AgNbO3 (P4mm) by DFT (PBEsol) -> unit cell volume 61.88 Å³, number of atoms in the cell 5, volume per atom 12.38 Å³